DFT results

Mg4Hg3Ga (P4/mmm)
functional: r2SCAN+rVV10
density: 8.05 g/cm³
energy above competing phases: 18 meV/atom
cohesive energy: 1.77 eV/atom
states at Fermi level: 0.30 per eV per atom

B2 barium monoxide
functional: r²SCAN
density: 6.970 g/cm³
lattice constant a: 3.318 Å
expt.: BaO (halite, Fm-3m): density = 6.09 g/cm³ (calculated from molar volume)

Pt3Ge (I4/mcm)
functional: r²SCAN
density: 17.9 g/cm³

CaRuIrGa2 (P4/nmm)
functional: r²SCAN
density: 8.69 g/cm³

amorphous Sn58Zn27W15 oxide
functional: r2SCAN+rVV10
remark: a learned potential made the glass
density: 6.476 g/cm³
Young's modulus: 103.530 GPa
mean coordination of the cations: 5.449
mean bond length: 2.019 Å
formation energy: -1.812 eV/atom

Co3Ni3C (P31m)
functional: PBEsol
density: 8.78 g/cm³
energy above competing phases: 130 meV/atom
states at Fermi level: 1.27 per eV per atom

Cd2AlAsS2 (R3m)
functional: r2SCAN+rVV10
density: 4.38 g/cm³
energy above competing phases: 216 meV/atom
cohesive energy: 3.13 eV/atom
states at Fermi level: 0.14 per eV per atom

Mg2ZnBi2 (P3m1)
functional: r²SCAN
density: 6.662 g/cm³
mean distance to the nearest neighbour: 2.904 Å
lattice constant a: 4.538 Å
lattice constant c: 7.436 Å
mean distance from the Bi site to its 7 nearest neighbours: 2.979 Å

GeSbTeS glass (atomic ratio Ge:Sb:Te:S = 19:36:28:17)
functional: r2SCAN+rVV10
remark: a learned potential made the glass
density: 5.29 g/cm³

W4Re3CN2 (P-6m2)
functional: r²SCAN
density: 18.20 g/cm³
energy above competing phases: 116 meV/atom
cohesive energy: 7.29 eV/atom
states at Fermi level: 0.47 per eV per atom

2H-VS2 (P63/mmc)
functional: r2SCAN+D3(BJ)
density: 3.653 g/cm³
mean distance to the nearest neighbour: 2.351 Å
lattice constant a: 3.168 Å
lattice constant c: 12.04 Å
shortest distance from V to another atom: 2.351 Å

MoRu3 (P63/mmc)
functional: r²SCAN
density: 11.86 g/cm³
energy above competing phases: -20 meV/atom
cohesive energy: 6.18 eV/atom
states at Fermi level: 0.98 per eV per atom